Calculated properties

| Formula | Symmetry | Case | Theory | Result |
|---|---|---|---|---|
| LiAlSe2 | Pna21 | - | DFT (r2SCAN) | bulk modulus 40 GPa |
| tungsten oxytetrafluoride | I4, #79 | vanadium substitutional on tungsten | r²SCAN+rVV10 with HSE06 band edges | zero phonon line (electron capture at charge 0) 3.80 eV; relaxation energy (electron capture at charge 0) 1.93 eV; mean phonon energy (electron capture at charge 0) 52 meV; lower bound on the Huang Rhys factor (electron capture at charge 0) 36.9; classical barrier to nonradiative capture (electron capture at charge 0) 0.45 eV; emission peak if radiative (electron capture at charge 0) 1.87 eV |
| Bi7Te | P-3m1, #164 | - | r²SCAN+rVV10 | ratio of the second-greatest to the greatest of the three principal plasma energies 1; share of sunlight that a flat surface absorbs 29 %; transmittance of daylight through a film 10 nm thick 9 %; plasmonic quality −ε1/ε2 at 633 nm 0.25; reflectance at 633 nm 73 %; contrast of the reflectance between polarisations at 633 nm 4 points |
| CaPS4 | P-1, #2 | - | r²SCAN and r²SCAN+rVV10 | electronic permittivity 4.39; ionic permittivity 2.35; refractive index 2.09; birefringence 0.207; reflectance below the gap 0.125; electronic polarisability 18.9 Å³ per formula unit |
| Fm-3m CdO(100) on P3221 SiO2(01-11) | - | - | r²SCAN+rVV10 | work of separation 1.34 J/m²; shortest distance across 1.61 Å; interface dipole -1.57 eV |
| Zr3Fe8Ga | P3m1, #156 | - | DFT (r2SCAN) | net moment 1.27 μB/atom |
| Zn13Al2 | R-3m, #166 | - | DFT (r2SCAN) | elastic constant (C11) 113 GPa; elastic constant (C12) 61.0 GPa; elastic constant (C13) 44.3 GPa; elastic constant (C33) 140 GPa; elastic constant (C44) 24.3 GPa; elastic constant (C14) 11.1 GPa |
| ScGa2Al3 | C2/c | - | DFT (r2SCAN) | interband ε2 (0.5 eV) 100; interband ε2 (0.75 eV) 72; interband ε2 (1 eV) 57; interband ε2 (1.25 eV) 52; interband ε2 (1.5 eV) 45; interband ε2 (2 eV) 37 |